Ti2O3 in Immm
functional: HSE06
calculated band gap: 1.5 eV
measured: Ti2O3 (corundum, R-3c): band gap 0.1 eV (approximate, low-temperature insulating phase)

ordered Sr0.25Ca0.75TiO3 in Pm, electrons as charge carriers
functional: HSE06 + spin-orbit coupling
highest power factor over relaxation time (with a coefficient of at least 100 microvolt per K, 300 K): 21 ×10¹⁰ W/(m K² s)

G-La2Si2O7 in P21/c
functional: r2SCAN
elongation of the equilibrium shape: 1.08
flatness of the equilibrium shape: 1.48
share of the equilibrium shape on its main form of face: 26 %
mean surface energy of the equilibrium shape: 1.07 J/m²
formation energy of a 5 nm particle: -3.357 eV per atom
sphericity of the equilibrium shape: 0.90

NbCo2B in P21/c
functional: r2SCAN
resistivity times mean free path along worst axis: 47.3 ×10⁻¹⁶ Ω m²

Ir2Al2Ge in P-3m1
functional: HSE06
lowest optical phonon at the zone centre (negative if imaginary): 124.1 cm⁻¹

Bi6AsO12 in R-3
functional: r2SCAN
plasma frequency: 1.50 eV
rms Fermi velocity: 1.59 ×10⁵ m/s
resistivity times mean free path: 37.2 ×10⁻¹⁶ Ω m²
lowest plasma frequency: 1.48 eV
highest plasma frequency: 1.55 eV
resistivity times mean free path along best axis: 31.1 ×10⁻¹⁶ Ω m²

CuAl2AsSe2 in I-4m2
functional: r2SCAN + spin-orbit coupling
remark: The undoped crystal's own electrons and holes change the coefficient by 10 μV/K or more up to 10¹⁸ per cm³ at 900 K, and the second set's often at heavier doping and lower temperature too. Those values hang on the gap, and on giving electrons and holes the same relaxation time. r2SCAN usually makes a gap too narrow. HSE06 gives these bands a gap of 1.77 eV
undoped conductivity over relaxation time (600 K): 9.9e-05 ×10¹⁸ per Ω m s
undoped conductivity over relaxation time (900 K): 0.0075 ×10¹⁸ per Ω m s

MoSeTe/HfSSe bilayer
functional: HSE06 with r2SCAN's spin-orbit shift
remark: unreliable, as it has next to no gap
calculated lower sheet's gap: 1.41 eV
calculated upper sheet's gap: 1.59 eV

ZrSnSe4 in Imm2
functional: r2SCAN+rVV10 and r2SCAN
electron Frohlich coupling: 1.01
electron polaron binding: 19 meV
electron polaron mass: 0.56 m_e
hole Frohlich coupling: 1.05
hole polaron binding: 20 meV
hole polaron mass: 0.68 m_e

TbAl in Pm-3m
functional: r2SCAN
volume: 23 Å³/atom

Hg2GePo4 in I-4
functional: r2SCAN+rVV10
interband ε2 (3 eV): 11
interband ε2 (5 eV): 7.6

glassy Zr–Bi–Ti–O (17.5 at.% Zr, 10.5 at.% Bi, 7 at.% Ti and 64.9 at.% O)
functional: r2SCAN+rVV10
remark: a learned potential made the glass; this method failed its lab check; its conductivities tend to be low
Allen-Feldman thermal conductivity (600 K): 0.895 W/(m K)

Lu2O2(O2) in C2/m, N atom occupying an O lattice site (N(O)), chemical potentials from equilibrium with the compound's decomposition products, position 4i, (x, y, z) = (0.4, 0, 0.55)
functional: r2SCAN with HSE06 band edges
formation energy with Fermi level in mid gap: 3.99 eV

LiPtRhO4 in Imma
functional: HSE06
calculated least direct gap: 2.82 eV
calculated band gap with spin-orbit coupling: 2.90 eV
calculated least direct gap with spin-orbit coupling: 2.90 eV

TiGe2O6 in C2/c, for T = 300 K
functional: r2SCAN
isochoric heat capacity: 2.28 MJ/(m³ K)
cubic forces at classical thermal displacements percent of harmonic: 15

Nb4WSe10 in R3m, -1.5% biaxial strain in the (0001) plane
functional: rVV10
density of states within about 0.4 eV of the Fermi level: 0.618 states/eV per atom
energy relative to the unstrained cell: 5.715 meV/atom
mean in-plane stress, positive in tension: -2.800 GPa

ZnInGaSe4 in I-4
functional: r2SCAN + spin-orbit coupling
undoped Seebeck coefficient (a, 900 K): -586 μV/K
undoped Seebeck coefficient (c, 900 K): -587 μV/K

Bi2WO7 in Cm
functional: r2SCAN+rVV10
volume: 14 Å³/atom

CaGeSe2 in Pm
functional: r2SCAN and r2SCAN+rVV10
static dielectric constant: 30

ScVO2(SeO3)2 in P21/c, V on Sc's site
functional: r2SCAN with HSE06 band edges
unpaired electrons (charge +2): 0.00
unpaired electrons (charge +1): 1
unpaired electrons (charge 0): 2
unpaired electrons (charge -1): 3

Ca6IrZn in Amm2
functional: r2SCAN
elastic constant (C44): 18.5 GPa
elastic constant (C55): 12.5 GPa
elastic constant (C66): 20.5 GPa

beta-iron selenide in P4/nmm
functional: BLYP
remark: it relaxed far from the starting structure; in its own antiferromagnetic order
net magnetic moment: 0.0 μB/atom

Fe2As2N3Br3 in P1, on the lattice of Fe2P2N3Br3
functional: LDA
remark: doubtful
hole mass (harmonic mean over directions): 0.941 m_e

Ti2Fe4Ga3 in P-3m1
functional: r2SCAN
shear modulus: 57.7 GPa
Young's modulus: 150 GPa
Poisson ratio: 0.30
density: 7.43 g/cm³
hydrostatic bulk modulus: 124 GPa
universal anisotropy index: 3.0

Rb2K2Ag2AsP in Pm
functional: LDA
remark: doubtful
hole mass (harmonic mean over directions): 1.819 m_e

KPtIO6 in P312
functional: r2SCAN
electron density of states mass: 7.0 m_e
effective density of conduction states at 300 K: 4.6e+20 per cm³
distance to the next conduction band: 0.54 eV
hole mass: 12 m_e
hole density of states mass: 24 m_e
effective density of valence states at 300 K: 3e+21 per cm³

wolframite-type gallium tantalate, (010) biaxial strain, ε = -2%
functional: HSE06+BSE
binding energy of the lowest direct exciton: 0.495 eV
refractive index at 589 nm with excitons: 2.252

Y2Cu2O2SeS in P4mm
functional: r2SCAN
shear modulus: 41.0 GPa
Young's modulus: 107 GPa
Poisson ratio: 0.31
density: 5.90 g/cm³
hydrostatic bulk modulus: 92.8 GPa
universal anisotropy index: 0.86

Ta5Ru3 in Cmmm
functional: r2SCAN
bulk modulus: 256 GPa

kesterite-type CZTSe, Al atom occupying a Sn lattice site (Al(Sn)), under the most favorable growth conditions for the defect
functional: r2SCAN with HSE06 band edges
formation energy with Fermi level at valence band top (charge 0): 0.66 eV
formation energy with Fermi level at valence band top (charge -1): 0.69 eV

TiSi2 in P6422
functional: LDA+SOC
calculated band gap: 0.0 eV
measured: TiSi2 (face-centred orthorhombic, Fddd): band gap 0 eV (a metal, no gap)

MgBe2Te3 in Cc, for T = 600 K
functional: r2SCAN+rVV10
lattice thermal conductivity: 6.8 W/(m K)
isotopically pure lattice thermal conductivity: 7.2 W/(m K)
lattice thermal conductivity in 100 nm grains: 4.1 W/(m K)
lattice thermal diffusivity: 4.4 mm²/s
isochoric heat capacity: 1.55 MJ/(m³ K)
heat capacity weighted anharmonic linewidth percent of frequency: 1.6